Crystal	Symmetry	Functional	Result
cubic perovskite CsMnF3	-	r2SCAN meta-GGA	volume of the conventional unit cell (5 atoms) 80.55 Å³
PbCrO4	P21/c	HSEsol	volume of the unit cell 344.9 Å³; number of formula units Z 4
Mg2SSe	Cm	PET-OMat-S (machine-learned potential)	cell volume V 399.2 Å³; number of formula units Z 4
RuHg7As16	P1	r2SCAN+rVV10	cell volume (Z = 1) 577.2 Å³
V2ZrTiN4	Pmm2	DFT (PBEsol)	unit cell volume (8 atoms) 76.73 Å³
ZrAuIn	F-43m	DFT (PBEsol)	volume of the unit cell 264.6 Å³; number of atoms in the cell 12; volume per atom 22.05 Å³
TiPd6Pt	P4/mmm	r2SCAN meta-GGA	unit cell volume (Z = 1) 119.2 Å³
CaZnIn	P-62m	r2SCAN meta-GGA	unit cell volume (Z = 3) 215.2 Å³
Li3AuO3 (lithium gold oxide)	C2/m	HSE06 hybrid DFT	unit cell volume (Z = 4) 304.4 Å³
intermetallic HfFeRh2	Fm-3m	r2SCAN meta-GGA	volume of the unit cell (Z = 4) 243.0 Å³; volume per atom 15.19 Å³
fcc Au	-	GAM	cell volume (4 atoms) 75.33 Å³; volume per atom 18.83 Å³
Tl2GeBr4Cl2	Imm2	rev-vdW-DF2	cell volume (Z = 2) 514.6 Å³
Hg2TeSe	P-4m2	Stillinger-Weber (force field)	cell volume V (4 atoms) 123.4 Å³
TiTa2W	P4/mmm	HSE06 hybrid DFT	volume of the conventional unit cell 68.98 Å³; number of atoms in the cell 4
intermetallic TiCu	Pnma	PET-OMAD-S (machine-learned potential)	volume of the conventional unit cell (8 atoms) 110.3 Å³
In4Sb3As	P-43m	DFT (PBEsol)	volume of the conventional unit cell 264.3 Å³; number of atoms in the cell 8
Cd3HgSe4 (cadmium mercury selenide)	R3m	HSE06 hybrid DFT	unit cell volume (hexagonal axes, 24 atoms) 698.7 Å³; volume per atom 29.11 Å³
Nd10OSe14	I41/acd	PBE0	cell volume (200 atoms) 5104 Å³
Mg4S2SeTe	P4mm	DFT (PBEsol)	volume of the conventional unit cell (8 atoms) 163.5 Å³
Ag2Ni3F8	C2/m	r2SCAN+U	cell volume V 353.1 Å³; number of atoms in the cell 26; volume per atom 13.58 Å³
ZnMoN2 (zinc molybdenum nitride)	P63/mmc	r2SCAN meta-GGA	volume of the unit cell (Z = 2) 78.15 Å³; volume per atom 9.769 Å³
HgZnTe2	P-4m2	DFT (PBE)	unit cell volume 131.3 Å³; number of formula units Z 1
VTiCN	I41md	r2SCAN meta-GGA	volume of the conventional unit cell (16 atoms) 148.4 Å³
Ga4AlP5 (gallium aluminum phosphide)	I-4m2	GFN1-xTB (tight binding)	cell volume 445.5 Å³; number of atoms in the cell 20; volume per atom 22.27 Å³
Hg2SiSe2S2	C2	r2SCAN+rVV10	unit cell volume 339.8 Å³; number of formula units Z 2
LaOCl	P4/nmm	PET-OMat-S (machine-learned potential)	conventional cell volume 119.1 Å³; number of formula units Z 2
ZnGeO3	Amm2	HSE06 hybrid DFT	unit cell volume 143.8 Å³; number of atoms in the cell 10
YbMnF6 (ytterbium manganese fluoride)	P-1	r2SCAN+U	volume of the conventional unit cell (Z = 1) 120.6 Å³; volume per atom 15.08 Å³
ScHf2N3 (scandium hafnium nitride)	C2/m	r2SCAN meta-GGA	unit cell volume 275.8 Å³; number of atoms in the cell 24
Mg2WSe5 (magnesium tungsten selenide)	P-1	r2SCAN+rVV10	conventional cell volume (Z = 10) 1795 Å³
intermetallic Zr4NiZn	P4/mmm	r2SCAN meta-GGA	cell volume 116.3 Å³; number of atoms in the cell 6
SnPbSi4C3Ge3	Cm	r2SCAN meta-GGA	unit cell volume 416.5 Å³; number of atoms in the cell 24